Calculations on HfTa3C4 (No. 221) with DFT (PBEsol) yield an orientation-averaged linear thermal expansion coefficient αL(300 K) of 5.178 ppm/°C, a Grüneisen parameter at room temperature of 1.842, a heat capacity at room temperature under constant pressure of 148.96 J/(mol K) and a standard entropy at 298.15 K of 158.24 J/(mol K).
With harmonic phonons (r2SCAN+U, with PBE+U's Born charges), we obtain for NiAs2O6 (P-31m) a phonon entropy at 298 K calculated with r²SCAN+U of 126.0 J/(mol K), a lowest phonon frequency at cell-doubling wave vectors (r2SCAN+U, negative if imaginary) of 98 cm⁻¹, a first phononic bandgap edge ratio f_upper/f_lower from r2SCAN+U (1 when there is no gap) of 1, a highest zone-centre mode frequency from r²SCAN+U, neglecting LO–TO splitting of 751 cm⁻¹, an imaginary soft-mode frequency from r2SCAN with a Hubbard U correction (most negative value, 0 if none) of 0 cm⁻¹ and a softest zone-centre optic mode frequency (r²SCAN+U, negative when imaginary) of 190 cm⁻¹.
Calculations on FrRb2GeF7 (No. 127) (element: Rb) with r2SCAN, harmonic, at constant volume yield an isochoric heat capacity at 298 K from r2SCAN harmonic lattice dynamics of 239 J/(mol K).
Calculations on HgMg2S3 (No. 156) with PET-OMAD-S (machine-learned potential) yield a lowest optical phonon frequency at Γ (imaginary shown as negative) of 34.82 cm⁻¹, an orientation-averaged linear thermal expansion coefficient αL(300 K) of 2.587 ppm/°C, a Grüneisen parameter at room temperature of 0.275, a heat capacity at room temperature under constant pressure of 135.30 J/(mol K) and a standard entropy at 298.15 K of 195.00 J/(mol K).
With a learned potential, harmonic, on a structure that the potential relaxed and DFT didn't, we obtain for LiYPd2Bi2 (P63/mmc) an upper-to-lower edge frequency ratio of the lowest phonon band gap (machine-learning potential, 1 if no gap) of 1.39, a ZPE (MLIP) of 23.7 meV per atom and a S_vib (298 K, MLIP) of 255.6 J/(mol K).
Calculations on NdOsRhB2 (No. 43) with PET-OMat, quasi-harmonic to first order, at constant pressure (on a structure that the potential relaxed and DFT didn't) yield a Cp at room temperature (MLIP) of 103.5 J/(mol K).
Calculations on TaMo2 (No. 139) with DFT (PBEsol) yield a standard entropy at 298.15 K of 89.34 J/(mol K).
Calculations on NbB2 (No. 166) with PBEsol, quasi-harmonic to first order, at constant pressure yield a heat capacity at constant pressure at 300 K by PBEsol of 48.3 J/(mol K). Experimentally, NbB2 (hexagonal, P6/mmm) has a heat capacity of 48 J/(mol K).
Calculations on CaAl2O4 (No. 2) with a learned potential, harmonic, on a structure that the potential relaxed and DFT didn't yield an upper-to-lower edge frequency ratio of the lowest phonon band gap (machine-learning potential, 1 if no gap) of 1, a ZPE (MLIP) of 83.0 meV per atom and a S_vib (298 K, MLIP) of 111.3 J/(mol K). As measured, CaAl2O4 (P21/c) has a standard entropy of 114.22 J/(mol K) (298 K).
With PET-OMAD-S (machine-learned potential), we obtain for rock-salt TaC (Fm-3m) an orientation-averaged linear thermal expansion coefficient αL(300 K) of 6.095 ppm/°C, a Grüneisen parameter at room temperature of 2.019, a heat capacity at room temperature under constant pressure of 37.08 J/(mol K) and a standard entropy at 298.15 K of 46.72 J/(mol K). In experiments on TaC (Fm-3m), the linear thermal expansion coefficient is 6.29 10⁻⁶/K (293 to 1373 K), the heat capacity is 36.8 J/(mol K) (B1, 298 K) and the standard entropy is 10.1 cal/(mol K) (S(298.15 K) - S(0 K)).
Calculations on HfAuAl (No. 186) (element: Au) with r2SCAN, harmonic, at constant volume yield an isochoric heat capacity at 298 K from r2SCAN harmonic lattice dynamics of 69.9 J/(mol K).
With a learned potential, harmonic, on a structure that the potential relaxed and DFT didn't, we obtain for CoIrSb2 (No. 164) (element: Sb) an upper-to-lower edge frequency ratio of the lowest phonon band gap (machine-learning potential, 1 if no gap) of 1.19, a ZPE (MLIP) of 27.5 meV per atom, a S_vib (298 K, MLIP) of 144.4 J/(mol K), a centroid of the Sb partial VDOS from a machine-learned force field (MLFF) of 145 cm⁻¹ and an rms displacement of Sb along one axis at 298 K from a machine-learned potential of 0.071 Å.
Calculations on B1 HfN with DFT (PBEsol) yield an orientation-averaged linear thermal expansion coefficient αL(300 K) of 6.110 ppm/°C, a Grüneisen parameter at room temperature of 1.844, a heat capacity at room temperature under constant pressure of 40.12 J/(mol K) and a standard entropy at 298.15 K of 44.28 J/(mol K). Experiment gives it a linear thermal expansion coefficient of 6.9 10⁻⁶/K (fcc), a heat capacity of 40.4 J/(mol K) and a standard entropy of 45 J/(mol K) (298 K).
With PBEsol, quasi-harmonic to first order, at constant pressure, with the electrons' part, if any, we obtain for CsCl-type YbZn a heat capacity at constant pressure at 300 K by PBEsol of 51.6 J/(mol K).
Calculations on Sm3Mg2N5S2 (No. 129) with r2SCAN+rVV10, harmonic yield a band-edge frequency ratio f_upper/f_lower of the first phononic bandgap calculated with r2SCAN (1 if no gap exists) of 4.39, a zero-point vibrational energy (ZPVE) from the r2SCAN meta-GGA of 54.0 meV per atom and a r2SCAN phonon entropy Sph(298 K) of 323 J/(mol K).
With a learned potential, harmonic, on a structure that the potential relaxed and DFT didn't, we obtain for Rh3Te4 (No. 12) (element: Te) an upper-to-lower edge frequency ratio of the lowest phonon band gap (machine-learning potential, 1 if no gap) of 1, a ZPE (MLIP) of 25.5 meV per atom, a S_vib (298 K, MLIP) of 264.6 J/(mol K), a centroid of the Te partial VDOS from a machine-learned force field (MLFF) of 131 cm⁻¹ and an rms displacement of Te along one axis at 298 K from a machine-learned potential of 0.080 Å.
Calculations on TiNiB (Cmcm) with PBEsol, harmonic yield an ω_upper/ω_lower for the first phonon band gap (PBEsol, 1 if none) of 1.35, a phonon zero-point energy (ZPE) with the PBEsol functional of 66.2 meV per atom and a S_vib (298 K, PBEsol) of 57.0 J/(mol K).
With a learned potential, harmonic, at constant volume, on a structure that the potential relaxed and DFT didn't, we obtain for ZrMo (No. 221) a harmonic vibrational heat capacity at T = 298 K using a machine-learning force field (MLFF) of 48.0 J/(mol K).
With a learned potential, quasi-harmonic to first order, at constant pressure, on a structure that the potential relaxed and DFT didn't, we obtain for In2S3 (Pbcn) a Cp at room temperature (MLIP) of 115.5 J/(mol K). As measured, In2S3 (I41/amd) has a heat capacity of 117.7 J/(mol K) (298 K).
With PBEsol, quasi-harmonic to first order, at constant pressure, with the electrons' part, if any, we obtain for La3Se4 (I-43d) a heat capacity at constant pressure at 300 K by PBEsol of 177.8 J/(mol K).
With PET-MAD, harmonic, on a structure that the potential relaxed and DFT didn't, we obtain for KNa2PO4 (No. 121) (element: Na) an upper-to-lower edge frequency ratio of the lowest phonon band gap (machine-learning potential, 1 if no gap) of 1.17, a ZPE (MLIP) of 69.9 meV per atom, a S_vib (298 K, MLIP) of 184.0 J/(mol K), a centroid of the Na partial VDOS from a machine-learned force field (MLFF) of 215 cm⁻¹ and an average Na force constant (MLIP) of 73 N/m.
With a learned potential, harmonic, at constant volume, on a structure that the potential relaxed and DFT didn't, we obtain for Re6CuSn3As11 (No. 160) (element: Sn) a harmonic vibrational heat capacity at T = 298 K using a machine-learning force field (MLFF) of 491 J/(mol K).
With PBEsol, quasi-harmonic to first order, at constant pressure, with the electrons' part, if any, we obtain for YRuSi3 (No. 107) a heat capacity at constant pressure at 300 K by PBEsol of 113.5 J/(mol K).
With PET-OMAD, harmonic (on a structure that the potential relaxed and DFT didn't), we obtain for NaCuS (No. 63) (element: Cu) an upper-to-lower edge frequency ratio of the lowest phonon band gap (machine-learning potential, 1 if no gap) of 1.12, a ZPE (MLIP) of 32.4 meV per atom, a S_vib (298 K, MLIP) of 106.2 J/(mol K), a harmonic vibrational heat capacity at T = 298 K using a machine-learning force field (MLFF) of 69.3 J/(mol K), a centroid of the Cu partial VDOS from a machine-learned force field (MLFF) of 141 cm⁻¹ and an rms displacement of Cu along one axis at 298 K from a machine-learned potential of 0.148 Å.